Computed values

formula & symmetry & method & atomic volume [Å^3/atom] \\
\hline
CoPd$_5$ & P4/mmm, tetragonal & r2SCAN & 14 \\